DFT results

r2SCAN meta-GGA run on Cs2Po (Fm-3m) finished: total magnetic moment = 0.00 μB/formula unit
r2SCAN meta-GGA run on AgBe2Cl6 (C2/c) finished: total spin moment = 1.00 μB per formula unit
rVV10 run on monoclinic VPdTe4 (Cm, #8) (remark: other calculations of this phase find no net moment) finished: total magnetic moment = 0.98 μB/formula unit
r2SCAN meta-GGA run on cubic Hf2Co6C (Fm-3m, #225) (remark: another spin order may be lower) finished: total spin moment = 1.96 μB per formula unit
r2SCAN+U+rVV10 run on FeGeF4 (C2/c) finished: total magnetic moment = 0.00 μB/formula unit
r2SCAN+U+rVV10 run on tetragonal Rb2MnCl4 (I4/mmm, #139) finished: magnetic moment = 0.00 μB/formula unit
DFT (PBEsol) run on tetragonal Zr2TaGe2 (P4/mbm, #127) finished: total spin moment per formula unit = 0.00 μB
r2SCAN meta-GGA run on orthorhombic LiCe2HO3 (Immm, #71) finished: total magnetic moment = 2.00 μB per formula unit
HSE06 hybrid DFT run on tetragonal ZnSiAs2 (P-42c, #112) finished: total magnetic moment per formula unit = 0.00 μB
optB88-vdW+U run on tetragonal SrCoCu2O4 (P4/mmm, #123) (remark: another spin order may be lower) finished: total magnetic moment per formula unit = 2.53 μB
HSE06 hybrid DFT run on tetragonal LuVNi2SnGe (P-4m2, #115) finished: magnetic moment = 0.43 μB/formula unit
r2SCAN meta-GGA run on TiCuZn11 (C2/m) finished: magnetic moment = 0.00 μB per formula unit
r2SCAN+rVV10 run on orthorhombic AgAlP2S6 (Fdd2, #43) finished: net magnetic moment = 0.00 μB/formula unit
DFT (PBEsol) run on tetragonal LaMnFePb2 (I-4m2, #119) (remark: not the ground state) finished: total spin moment = 5.91 μB per formula unit
r2SCAN+rVV10 run on orthorhombic MgCrO4 (Cmcm, #63) finished: magnetic moment = 0.00 μB/formula unit
r2SCAN meta-GGA run on D023 Pd3Tl finished: net moment = 0.00 μB/formula unit
r2SCAN+rVV10 run on rhombohedral La2CoGaO6 (R-3, #148) finished: total spin moment = 0.00 μB/formula unit
rev-vdW-DF2 run on tetragonal PbSbO2I (I4mm, #107) finished: magnetic moment = 0.00 μB/formula unit
PBE+U run on BaVSi3O9 (Cc) finished: net magnetic moment per formula unit = 0.99 μB
DFT (PBEsol) run on orthorhombic FeBeB2 (Amm2, #38) (remark: the magnetic order is undecided) finished: net moment = 0.00 μB per formula unit
r2SCAN+D4 run on trigonal YGaI (P-3m1, #164) finished: net magnetic moment = 0.00 μB/formula unit
DFT (PBEsol) run on MnFeNi2 (R3m) (remark: doubtful) finished: magnetic moment = 0.35 μB/formula unit
r2SCAN meta-GGA run on Cs3Fe2F7 (I4/mmm) finished: net magnetic moment per formula unit = 0.00 μB
r2SCAN+U+rVV10 run on FeWCl6 (P2) (remark: the magnetic order is undecided) finished: net magnetic moment = 2.0 μB/formula unit